Computed values

tetragonal Rb2TiI2Br4 (I4/mmm) by r2SCAN+rVV10 -> mass density 4.25 g/cc, cohesive energy Ec 3.27 eV/atom
WO3 (P6mm) by r2SCAN -> mass density 6.34 g/cc, decomposition energy (negative if stable) 19 meV per atom, cohesive energy Ec 6.42 eV/atom; vs experimental value: WO3 (P21/c): density 7.16 g/cm³ (crystalline, approximate), cohesive energy 2439.8 kJ/mol (enthalpy of atomisation at 298.15 K)